compound  space group  case  functional  remark  result
Ti2NbRh5  Pbam  -  r²SCAN  -  V_zz at the Ti nucleus -1.08 ×10²¹ V/m²; η of the EFG at Ti 0.64; abs(C_Q) for Ti 6.45 MHz; highest nuclear quadrupole resonance frequency of titanium 1.32 MHz; V_zz at the Nb nucleus 4.16 ×10²¹ V/m²; η of the EFG at Nb 0.33
beta-GaS  P63/mmc  under uniaxial strain of +3% in the [11-20] direction  SevenNet-0+D3(BJ) (machine-learned potential)  -  energy relative to the unstrained structure 3.952 meV per atom; axial stress under uniaxial loading (tensile positive) 1.974 GPa
Fe3Pt  I4/mmm  -  r²SCAN  -  volume dependence of the magnetic moment, ∂ln m/∂ln V 0.51; bulk modulus 178 GPa
Hf3 Mg1 S6  C2/m  -  r²SCAN+rVV10, from the optical spectrum  -  ħω_p (Drude) 3.91 eV
Cs2 F6 Ge1  Fm-3m  -  G0W0+BSE  -  binding energy E_b of the lowest-energy direct exciton 2.777 eV; spectral position of the lowest-energy bright exciton 8.874 eV; refractive index at λ = 589 nm from the Bethe–Salpeter equation 1.446
Fe1 O8 Pa1 Pb2  Cmmm  -  r²SCAN  -  energy separation to the next valence band of the same spin 0.16 eV
Fe1 Nb1 O6 Sr2  Fm-3m  -  WC  not the ground state; doubtful: it includes the strain energy of another functional's geometry  formation enthalpy -2.57 eV/atom
Li3 Nb1 O4  P4122  -  G0W0 with the Bethe-Salpeter equation (from r²SCAN)  -  lowest direct exciton energy (G0W0+BSE) 5.02 eV; calculated exciton binding energy included in the optical gap 1.26 eV
pyrochlore Ca2Ir2O7  -  -  HSE  -  largest absolute integrated magnetization in any Ir atomic sphere 0.79 Bohr magnetons
B2 Ir3 Y1  P6/mmm  -  GGA-PBEsol  without LO-TO splitting  highest phonon wavenumber at q = 0 (without LO–TO splitting) 656 cm^-1
Co2 Ni1  I4/mmm  -  r²SCAN  -  magnetic moment 1.48 μ_B/atom
Bi1 Sc2 Sn3  I41/amd  -  r²SCAN  -  optical reflectivity R at 450 nm 57 %; optical reflectivity R at 550 nm 56 %; optical reflectivity R at 633 nm 61 %; optical reflectivity R at 650 nm 61 %